Task: estimate the vdW-DF2 result for CrBr3 in R-3.
Answer: cell volume (hexagonal axes, Z = 6) 704.4 Å³ and volume per atom 29.35 Å³

Task: estimate the DFT-r2SCAN result for Lu4HfTl3 in I4/mcm.
Answer: unit cell volume 808.0 Å³, number of formula units Z 4 and volume per atom 25.25 Å³

Q: What does WC give for MgHg3Te4 in P-43m?
A: The unit-cell volume is 276.5 Å³ and the number of atoms in the cell is 8.

Task: estimate the DFT-PBEsol result for cubic GaSc₁₆Ge₇Se₃₂ in P4̄3m.
Answer: cell volume V (56 atoms) 1388 Å³

Q: What does DFT-r2SCAN give for cubic Rh₄FeCuSe₈ in F4̄3m?
A: The cell volume (Z = 4) is 1109 Å³.

Task: estimate the DFT-PBEsol result for tetragonal GaPd₂Ti₂Sb in I4̄2d.
Answer: volume of the unit cell 436.6 Å³ and number of formula units Z 4

Task: estimate the MS0 result for Rb2MnI6 in Fm-3m.
Answer: cell volume 1502 Å³ and number of formula units Z 4

Q: What does CHGNet 0.3.0 (machine-learned potential) give for tetragonal Al₂InScAs₄ in P4/mmm?
A: The unit cell volume is 169.3 Å³ and the number of atoms in the cell is 8.